When a (100)-oriented surface of monoclinic FePd₆Zn₅ (space group C2/m, no. 12) (film thickness 6.5 Å) is calculated with r²SCAN+rVV10, the net moment is 0.31 μB/atom.

When KMn2O(HPO4)(PO4) (space group P21/m) is calculated with HSE06, the electronic permittivity is 3.13, the refractive index is 1.77, the birefringence is 0.040, the reflectance below the gap is 0.077 and the electronic polarisability is 18.1 Å³ per formula unit.

When CB electrons in orthorhombic Li₂MgBr₄ (space group Cmmm, no. 65) is calculated with HSE06 + spin-orbit coupling, the Seebeck coefficient at 600 K (doping 1e+18 per cm³) is -436 μV/K, the Seebeck coefficient at 600 K (doping 1e+19 per cm³) is -243 μV/K and the Seebeck coefficient at 600 K (doping 1e+20 per cm³) is -87 μV/K.

We ran r²SCAN+rVV10 on orthorhombic BaLaPdSe₃ (space group Cmcm, no. 63) and found that its interband ε2 (0.5 eV) is 15, its interband ε2 (0.75 eV) is 7.4, its interband ε2 (1 eV) is 1.2, its interband ε2 (1.25 eV) is 1.7, its interband ε2 (1.5 eV) is 2.0 and its interband ε2 (2 eV) is 2.1.